Computed values

At the HSE06 + SOC level, conduction electrons in ordered Mg$_{0.5}$Hg$_{0.5}$Se (space group Cm) shows a highest power factor over relaxation time (300 K) of 1.5 ×10¹⁰ W/(m K² s), a highest power factor over relaxation time (600 K) of 4.1 ×10¹⁰ W/(m K² s) and a highest power factor over relaxation time (900 K) of 7.3 ×10¹⁰ W/(m K² s).
According to r²SCAN+rVV10 with HSE06 band edges, the cubic CdS(110)/tetragonal InGaAs$_{2}$(100) [zincblende (110)] interface has a valence offset (film less substrate) of -1.42 eV and a conduction offset (film less substrate) of 0.127 eV.
According to DFT-r2SCAN, GeMn$_{2}$MoN (space group P4/mmm) has a mean Bader charge (Mo) of 0.77 e, a mean Bader charge (Mn) of 0.79 e, a mean Bader charge (Ge) of -0.72 e and a mean Bader charge (N) of -1.63 e.
According to DFT-r2SCAN, AgBi$_{3}$O$_{6}$ (space group Cmc2$_{1}$) has an interband ε2 (0.5 eV) of 17, an interband ε2 (0.75 eV) of 20, an interband ε2 (1 eV) of 4.8, an interband ε2 (1.25 eV) of 4.1, an interband ε2 (1.5 eV) of 2.6 and an interband ε2 (2 eV) of 3.6.